Task: estimate the EAM (force field) result for Mo4Au (Fmmm).
Answer: polycrystalline shear modulus in the Voigt-Reuss-Hill approximation 80.54 GPa, aggregate Young's modulus Y (VRH) 214.7 GPa, Poisson's ratio ν_H in the Hill approximation 0.333, speed of sound (longitudinal, polycrystalline) 5.175 km s⁻¹, transverse elastic wave velocity in the polycrystal 2.589 km s⁻¹ and Θ_D (elastic) 342.8 K

Q: What does r2SCAN+rVV10 give for Pn-3m Cu2O (110)/I-42m Cu2CdGeTe4 (110)?
A: The minimum atom–atom distance between film and substrate is 1.90 Å.

Task: estimate the r2SCAN+rVV10 result for Fm-3m Al (100)/I41/a SrWO4 (001) (remark: this method failed a lab check: work of separation).
Answer: interfacial work of separation 0.676 J/m^2

Task: estimate the r²SCAN result for PrHf2F11 (No. 72).
Answer: crystal density 5.50 g cm⁻³ and decomposition energy ΔE_d (compound minus competing phases) 4 meV/atom

Q: What does r²SCAN give for TiNb4Zn (No. 123)?
A: The calculated E_gap is 0.00 eV.

Task: estimate the r2SCAN + spin-orbit coupling result for mobile holes (h⁺) in double perovskite Ba2InSbO6.
Answer: S (600 K, doping 1e+18 cm⁻³) 808 μV K⁻¹, S (600 K, doping 1e+19 cm⁻³) 609 μV K⁻¹, S (600 K, doping 1e+20 cm⁻³) 411 μV K⁻¹ and S (600 K, doping 1e+21 cm⁻³) 215 μV K⁻¹

Q: What does r2SCAN+U give for NiPtIrO6 (No. 163) (300 K)?
A: The lattice thermal conductivity is 14 W/m·K, the κ_lat without phonon-isotope scattering is 14 W/m·K, the phonon thermal conductivity κ_ph in grains of size 100 nm is 8.9 W/m·K, the phononic thermal diffusivity is 4.9 mm²/s, the C_V is 2.84 MJ/(m³ K) and the heat-capacity-weighted anharmonic linewidth-to-frequency ratio in percent is 0.84.

Q: What does r2SCAN + spin-orbit coupling give for MoFeNi2 (I4/mmm)?
A: The orbital contribution to the Fe magnetic moment with spins oriented along the c axis is 0.054 Bohr magnetons, the orbital contribution to the Ni magnetic moment with spins oriented along the c axis is 0.007 Bohr magnetons and the m_L(Ni) with spins along the a direction is 0.006 Bohr magnetons.

Task: estimate the r²SCAN result for MoCrNiRu (No. 47).
Answer: net magnetization 0.00 μ_B/atom

Q: What does r2SCAN+rVV10 give for C16H18BrNO2 (No. 4)?
A: The energy above hull (E_hull) is 166 meV/atom, the atomisation energy per atom is 4.85 eV/atom and the crystal density is 1.57 g cm⁻³.

Task: estimate the r²SCAN result for the (010) surface of Ru2Co2NiAl5 (No. 38) (6.1 Å thick layer).
Answer: net magnetization 0.25 μ_B/atom

Q: What does GGA-PBEsol give for SrMgSe2 (No. 160)?
A: The lowest Γ-point phonon frequency excluding acoustic modes (imaginary reported as negative) is 103.1 1/cm, the mean electronic dielectric constant ε_∞ is 6.185, the long-wavelength refractive index n_∞ averaged over polarisation directions is 2.487 and the optical birefringence (extraordinary minus ordinary) is 0.108.

Q: What does r²SCAN give for Rh6Ge2Si (No. 189)?
A: The electron occupation of the 4d subshell per rhodium atom is 8.4, the occupied Rh 4d band centre relative to E_F is -2.68 eV, the electron occupation of the 4s subshell per germanium atom is 1.3, the occupied Ge 4s band centre relative to E_F is -9.77 eV, the electron occupation of the 4p subshell per germanium atom is 2.6 and the occupied Ge 4p band centre relative to E_F is -4.35 eV.

Q: What does r²SCAN give for TiCrMn2 (No. 123)?
A: The mean net atomic charge of Ti from Bader analysis is 1.02 e, the mean net atomic charge of Cr from Bader analysis is 0.16 e and the mean net atomic charge of Mn from Bader analysis is -0.59 e.

Q: What does GGA-PBEsol give for NbPt2 (No. 63) (remark: doubtful: this method may have relaxed the cell to another structure than the given one)?
A: The lowest Γ-point phonon frequency excluding acoustic modes (imaginary reported as negative) is 81.83 1/cm, the electron-phonon coupling strength λ is 0.396 and the electron mean free path at room temperature is 4.925 nm.

Q: What does r2SCAN with HSE06 band edges give for F on O's site in Ca3Al3NbSi2O14 (P321) (site 2d at 1/3 2/3 0.78) (remark: further charges may be stable)?
A: The E_ZPL (hole capture, initial charge 0) is 4.35 eV, the reorganisation energy λ for hole capture by a centre of charge 0 is 1.34 eV, the average vibrational quantum for hole capture by a center of charge 0 is 66 meV, the lower bound on the HR factor for hole capture at charge 0 is 20.2, the classical activation barrier to radiationless hole capture at a centre of charge 0 is 1.71 eV and the photoluminescence peak energy for radiative recombination of a valence-band hole with the defect in charge state 0 is 3.02 eV.